Simulation summary

According to rev-vdW-DF2, the (11-20) surface of strontium platinum antimonide SrPtSb (P-6m2, #187) (11.3 Å film) has a calculated VBM–CBM gap of 0.0 eV.

At the DFT-HSE06 level, Rb3TaTe2Po2 (Fmm2, #42) shows a calculated VBM–CBM gap of 1.9 eV.

According to r2SCAN+rVV10, BaNiIn intermetallic (P2_1/m, #11) has a calculated VBM–CBM gap of 0.0 eV.

At the DFT (LDA) level, the lanthanum nickel oxide La2NiO4 (I4/mmm, #139) shows a calculated VBM–CBM gap of 0.0 eV. Experiment gives it a band gap of 4.0 eV (K2NiF4 type).